MnSn (space group P6/mmm) | HSE06 (remark: doubtful) | unit-cell volume (6 atoms) 136.1 Å³
Hf-Mo compound HfMo (space group Fd-3m) | PBEsol | unit-cell volume 281.4 Å³ | number of formula units Z 8 | volume per atom 17.58 Å³
RhSb3 (space group Im-3) | PBEsol | unit-cell volume 791.4 Å³ | number of atoms in the cell 32
zinc sulfide (ZnS) (space group P6$_{3}$mc) | PET-OMAD-S (machine-learned potential) | unit-cell volume 538.2 Å³ | number of formula units Z 14
mercury zinc tin phosphide (HgZnSn$_{2}$P$_{4}$) (space group I-4) | HSE06 | unit-cell volume 384.3 Å³ | number of atoms in the cell 16
niobium carbide (Nb$_{2}$C) (space group P-3m1) | HSE06 | unit-cell volume (Z = 1) 41.70 Å³
rubidium nickel oxide (Rb$_{4}$NiO$_{3}$) (space group Cc) | r2SCAN | unit-cell volume (Z = 4) 730.6 Å³
sodium magnesium tantalum oxide (Na$_{3}$MgTaO$_{5}$) (space group P-1) | r²SCAN+rVV10 | unit-cell volume (Z = 2) 222.8 Å³ | volume per atom 11.14 Å³
AlTi$_{2}$N MAX phase | r²SCAN+SOC | unit-cell volume 104.5 Å³ | number of atoms in the cell 8
ordered MgTe$_{0.2}$Se$_{0.8}$ (space group I-4m2) | HSEsol | unit-cell volume (20 atoms) 544.0 Å³
Nb-Rh-Zn compound NbRhZn (space group I4mm) | OFR2 | unit-cell volume 89.14 Å³ | number of formula units Z 2
La-Ni-Ir compound La$_{2}$Ni$_{5}$Ir$_{5}$ (space group Pmmm) | r2SCAN | unit-cell volume 189.7 Å³ | number of formula units Z 1